DFT results

Within r²SCAN+rVV10, triclinic C30H24Cl2N8O2 (P-1, #2) is found to have an electron effective mass m* of 6.90 m_0.

Within WC, rhombohedral CaZrN2 (R-3m, #166) (12 GPa) is found to have a frequency of the lowest Γ-point optical mode (negative values denote imaginary frequencies) of 179.8 1/cm.

Within DFT (r2SCAN), amorphous ZrMoNi (atomic ratio Zr:Mo:Ni = 50:39:11) (remark: a learned potential made the glass) is found to have a ρ of 7.893 g/cm3, an average number of nearest neighbors per atom of 12.547, an average bond length d_avg of 3.015 Å and a formation energy of 0.071 eV atom⁻¹.

NpRh3 (Pm-3m) was studied in DFT (r2SCAN), where its free-carrier plasma frequency equals 4.91 eV and its Fermi-surface rms average of vF equals 3.73 ×10⁵ m/s.

Within DFT-LDA, a (100)-oriented tetragonal Cu8Se surface (I4/mmm, #139) (d_slab = 11.7 Å) (remark: doubtful: it includes the strain energy of another functional's geometry) is found to have an E_surf of 1.88 J m⁻².

Within DFT-LDA, tetragonal LaYSb2B2N2 (P4mm, #99) is found to have a DOS near EF (about ±0.2 eV) of 0.397 states/eV per atom.

Within r²SCAN+U, the (001) surface of Mo8O23 (P2/c) (ending in half a plane of O over MoO, half a plane of O and 2 O) is found to have an E − E_VBM of occupied surface states of 0.11 eV and a mean tensile surface stress (τ11 + τ22)/2 of 0.4 N/m.

triclinic C6H16Al2Cl4N2 (P-1, #2) (0.5 GPa) was studied in rVV10, where its volume equals 10.7 Å3/atom.